Calculations on LiCrGe2O6 pyroxene with BLYP yield a conventional cell volume of 463.6 Å³ and a number of atoms in the cell of 40.
Calculations on GaAl3B4 (R-3m) with DFT-r2SCAN yield a unit cell volume (hexagonal axes) of 251.3 Å³, a number of formula units Z of 3 and a volume per atom of 10.47 Å³.
Calculations on In2Al2AsSb3 (Pmm2, no. 25) with DFT (LDA) yield a unit cell volume of 234.5 Å³, a number of formula units Z of 1 and a volume per atom of 29.31 Å³.
Calculations on Cu3Ag2In (C2, no. 5) with DFT-PBEsol yield a cell volume of 176.5 Å³ and a number of atoms in the cell of 12.
Calculations on Hf4ZrCN4 (Imm2) with PET-MAD-S 1.6 (machine-learned potential) yield a volume of the unit cell of 238.7 Å³, a number of formula units Z of 2 and a volume per atom of 11.94 Å³.
Calculations on LuScSb (I4/mmm) with DFT-PBEsol yield a unit cell volume (Z = 4) of 285.0 Å³ and a volume per atom of 23.75 Å³.
With DFT-PBEsol, we obtain for CaLuS2 (P4/mmm, no. 123) a unit cell volume (Z = 1) of 80.20 Å³ and a volume per atom of 20.05 Å³.
Calculations on Cs2CdBrCl3 (Immm, no. 71) with r2SCAN+rVV10 yield a volume of the conventional unit cell (14 atoms) of 484.4 Å³.
Calculations on CdZnSe2 (P3m1, no. 156) with PET-OMat-S+D3(BJ) (machine-learned potential) yield a conventional cell volume (4 atoms) of 102.4 Å³.
Calculations on HgV2P4O14 (P-1, no. 2) with PBE+U yield a cell volume V (Z = 1) of 275.5 Å³.
With sX-LDA, we obtain for rock-salt NbC (Fm-3m, no. 225) a volume of the unit cell (8 atoms) of 87.32 Å³.
Calculations on MnNi6BeTe (Amm2) with r2SCAN+rVV10 yield a unit cell volume (Z = 4) of 456.1 Å³ and a volume per atom of 12.67 Å³.
Calculations on Ta2AlC MAX phase with r2SCAN+D3 yield a volume of the conventional unit cell of 112.7 Å³, a number of formula units Z of 2 and a volume per atom of 14.09 Å³.
Calculations on Ca2PSb2 (Immm, no. 71) with MACE-MPA-0 (machine-learned potential) yield a unit-cell volume (Z = 2) of 262.6 Å³.
With DFT-r2SCAN, we obtain for Sc5Hf3N8 (R-3m, no. 166) a cell volume V (hexagonal axes) of 548.6 Å³, a number of formula units Z of 3 and a volume per atom of 11.43 Å³.
With PET-OMat-S+D3(BJ) (machine-learned potential), we obtain for InGaAlTe3 (Cm, no. 8) a unit cell volume of 758.0 Å³, a number of formula units Z of 4 and a volume per atom of 31.58 Å³.
Calculations on Si3C (P-4m2) with Tersoff (force field) yield a cell volume V (Z = 1) of 56.83 Å³.
Calculations on Pd6AgBi (P4/mmm) with DFT (LDA) yield a cell volume V of 124.0 Å³, a number of atoms in the cell of 8 and a volume per atom of 15.50 Å³.
With DFT-PBE, we obtain for ScTaS2 (P-3m1, no. 164) a volume of the unit cell (4 atoms) of 65.18 Å³ and a volume per atom of 16.30 Å³.
Calculations on Sc2AlN3 (I4/mmm, no. 139) with PET-OMat-S+D3(BJ) (machine-learned potential) yield a conventional cell volume (12 atoms) of 124.7 Å³ and a volume per atom of 10.39 Å³.
Calculations on RbCaScCl6 (P-31c, no. 163) with r2SCAN+rVV10 yield a unit cell volume (18 atoms) of 558.2 Å³.
With DFT-PBEsol, we obtain for Fe3Co (Pmma, no. 51) a unit cell volume of 88.94 Å³ and a number of formula units Z of 2.
With DFT-PBEsol, we obtain for KScO2 (P63/mmc, no. 194) a unit-cell volume (8 atoms) of 107.2 Å³.
With DFT-HSE06, we obtain for BaAg2O2 (I41/amd, no. 141) a unit cell volume (20 atoms) of 376.8 Å³.
With r2SCAN+rVV10, we obtain for Ag11Cu4Ta4SbTe20 (P-4, no. 81) a volume of the conventional unit cell (40 atoms) of 1185 Å³.
With DFT-PBE, we obtain for GaAl6BP8 (P-42m) a cell volume (Z = 1) of 313.0 Å³.
With r2SCAN+SOC, we obtain for Nb6C3N (R3, no. 146) a volume of the conventional unit cell (hexagonal axes) of 385.8 Å³ and a number of formula units Z of 3.
With DFT-PBE, we obtain for LiRuF6 (R-3, no. 148) a unit cell volume (hexagonal axes, Z = 3) of 343.4 Å³.
With DFT-r2SCAN, we obtain for MgZnNa4Si2Se8 (Amm2, no. 38) a unit cell volume of 852.5 Å³, a number of atoms in the cell of 32 and a volume per atom of 26.64 Å³.
Calculations on rock-salt ZrN with optB88-vdW yield a unit cell volume of 98.18 Å³ and a number of atoms in the cell of 8.
With DFT-PBEsol, we obtain for AlB2-type NbB2 (P6/mmm, no. 191) a cell volume (3 atoms) of 27.28 Å³.
Calculations on SrSbS4 (P-1, no. 2) with WC yield a conventional cell volume (Z = 2) of 298.9 Å³.